{"compound": "CeIr2", "space_group": "Fd-3m", "method": "optB88-vdW", "μ_spin(Ce) [μB]": 0.12}